| crystal | symmetry | method | remark | result |
|---|---|---|---|---|
| RbCuFeF7 | C2 | r²SCAN+U | - | cell volume V 1112 Å³; number of atoms in the cell 80; volume per atom 13.90 Å³ |
| ruthenium monosilicide (RuSi) | P6₃/mmc | DFT (r2SCAN) | - | cell volume V 56.58 Å³; number of formula units Z 2 |
| LiCo₂GaSe₄ | I4̄2m | hybrid DFT (HSE06) | - | cell volume V 366.3 Å³; number of atoms in the cell 16; volume per atom 22.90 Å³ |
| Nb₂W₂C₃N | Fmm2 | MACE-MPA-0 (machine-learned potential) | - | cell volume V (32 atoms) 346.5 Å³ |
| LuHfTe | I4/mmm | r²SCAN+rVV10 | - | cell volume V (Z = 4) 277.6 Å³; volume per atom 23.13 Å³ |
| ordered LaSb₀.₈As₀.₂ | Immm | DFT (r2SCAN) | - | cell volume V (20 atoms) 683.2 Å³; volume per atom 34.16 Å³ |
| Fe3Ni3Sb2As | P-6 | PET-OMat-S (machine-learned potential) | not the ground state | cell volume V (Z = 1) 132.9 Å³; volume per atom 14.77 Å³ |
| GdGa3O6 | R3 | DFT (r2SCAN) | - | cell volume V (hexagonal axes) 321.4 Å³; number of atoms in the cell 30 |
| Ba₂Ag₄InGe₃ | P4̄m2 | HSE03 | - | cell volume V 242.5 Å³; number of atoms in the cell 10 |
| L12 LaPd₃ | - | MACE-MPA-0 (machine-learned potential) | - | cell volume V 76.81 Å³; number of formula units Z 1 |
| Ti₃Hg₂C₂ | R3̄m | DFT (r2SCAN) | - | cell volume V (hexagonal axes) 302.4 Å³; number of atoms in the cell 21; volume per atom 14.40 Å³ |
| Au4AgIn | C2/m | DFT (PBEsol) | - | cell volume V (Z = 2) 210.5 Å³ |
| In₃GaAl₂As₂P₄ | Cm | PET-OMAD-S (machine-learned potential) | - | cell volume V 565.9 Å³; number of atoms in the cell 24 |
| HfZrTiS₃Se₃ | R3 | rev-vdW-DF2 | - | cell volume V (hexagonal axes) 606.7 Å³; number of atoms in the cell 27 |
| SrS2 | I4/mcm | r²SCAN+rVV10 | - | cell volume V 283.8 Å³; number of atoms in the cell 12 |
| Ca2N | R-3m | DFT (PBEsol) | - | cell volume V (hexagonal axes) 209.2 Å³; number of atoms in the cell 9 |